DFT results

Pt8CuAg3 (space group P-4m2); r²SCAN (remark: doubtful: it includes the strain energy of another functional's geometry); Pt2Ag–Pt2Cu mixing energy (Fd-3m endmembers as reference) 2.969 meV atom⁻¹